Computed values

[AM05] Ca3HfTi2Ir3Ga3 (space group #44) (remark: doubtful: it includes the strain energy of another functional's geometry): formation energy = -0.41 eV/atom
[r²SCAN] SrNi4Zn8 (space group #139): formation energy = -0.22 eV/atom
[r²SCAN] Li2CaNb2O7 (space group #44): formation energy = -2.89 eV/atom
[r²SCAN] AgSbTe2 (space group #38): formation energy = 0.00 eV/atom; vs observed: AgSbTe2 (Fm-3m): formation enthalpy -44.5 kJ/mol (298 K, EMF)
[r²SCAN] UAs2 (space group #62): formation energy = -0.85 eV/atom; vs observed: UAs2 (P4/nmm): formation enthalpy -252 kJ/mol (298 K)
[r²SCAN+rVV10] CsYAs2S7 (space group C2): formation energy = -0.85 eV/atom
[r²SCAN] Ag3IrCl2F6 (space group #12): formation energy = -1.30 eV/atom
[GGA-PBEsol] TiHfNbIr (space group #216): formation energy = -0.47 eV/atom
[OFR2] ordered Cd0.75Hg0.25Se (space group #215): formation energy = -0.55 eV/atom
[rMS-RPBEl] Ca2MgHg4Ga3 (space group #115) (remark: doubtful: it includes the strain energy of another functional's geometry): formation energy = -0.38 eV/atom
[r²SCAN] Co4RhIr (space group #71): formation energy = 0.03 eV/atom
[r²SCAN+rVV10] SrGeP (space group #129): formation energy = -0.77 eV/atom